formula & space group & theory & largest persistent d-electron local moment in the paramagnet [Bohr magnetons] & largest equal-time local magnetic moment of any d shell [Bohr magnetons] & quasiparticle mass enhancement \\
\hline
trigonal MnFe & P-3m1, No. 164 & PBEsol+DMFT & 0.425 & 2.107 & 1.537 \\